Calculated properties

crystal  space group  functional  volume of the conventional unit cell [Å³]  number of formula units Z  volume per atom [Å³]
RuNbO4  Cmmm  MACE-MPA-0 (machine-learned potential)  140.0  2  11.67